Within r2SCAN, mercury titanate (space group R-3) is found to have a conventional cell volume (hexagonal axes, Z = 6) of 371.1 Å³ and a volume per atom of 12.37 Å³. Within PET-OMat-S (machine-learned potential), TaNbCN (space group P3m1) is found to have a unit cell volume of 44.15 Å³, a number of atoms in the cell of 4 and a volume per atom of 11.04 Å³. Within PBE, Al₆N₅P (space group Cm) is found to have a cell volume V (Z = 2) of 288.8 Å³ and a volume per atom of 12.04 Å³. Within r2SCAN, Mg3N2 (space group P-3m1) is found to have a volume of the unit cell (5 atoms) of 57.17 Å³ and a volume per atom of 11.43 Å³. ordered Si₀.₅Ge₀.₅C (space group P-4m2) was studied in r2SCAN, where its unit-cell volume (4 atoms) equals 44.69 Å³. UH₂(BH₄) (space group P-3m1) was studied in PBE, where its cell volume V equals 151.2 Å³, its number of formula units Z equals 2 and its volume per atom equals 9.450 Å³. Mg₂CdHgSe₄ (space group I-4) was studied in rev-vdW-DF2, where its unit cell volume equals 447.3 Å³ and its number of atoms in the cell equals 16. Sc₄PS₃ (space group Pm-3m) was studied in r2SCAN, where its unit cell volume (8 atoms) equals 143.4 Å³ and its volume per atom equals 17.92 Å³. Within r2SCAN, titanium monoaluminide (space group P-6m2) is found to have a unit cell volume of 33.01 Å³ and a number of atoms in the cell of 2. Sr2YSbO6 (space group P21/c) was studied in r2SCAN+rVV10, where its unit-cell volume equals 278.6 Å³, its number of atoms in the cell equals 20 and its volume per atom equals 13.93 Å³. Within PET-OMat-S (machine-learned potential), chromium orthovanadate (space group Cmmm) is found to have a cell volume (Z = 2) of 122.8 Å³. Within HSEsol, PdPt₃S₄ (space group Cmmm) is found to have a cell volume (16 atoms) of 291.2 Å³ and a volume per atom of 18.20 Å³. Within MACE-MPA-0 (machine-learned potential), Pb₂HfTiO₆ (space group P4mm) is found to have a volume of the unit cell of 138.2 Å³, a number of formula units Z of 1 and a volume per atom of 13.82 Å³. Ti3TaSn2B4 (space group P-6m2) was studied in PBE, where its unit cell volume equals 262.2 Å³ and its number of atoms in the cell equals 20. Y₂Pd₄GeSi₃ (space group P-4m2) was studied in r2SCAN, where its unit cell volume (10 atoms) equals 174.1 Å³. TlSr₁₂Cu₁₁Sc₁₂Se₃₆ (space group Imm2) was studied in r2SCAN, where its volume of the unit cell (Z = 2) equals 3325 Å³ and its volume per atom equals 23.09 Å³.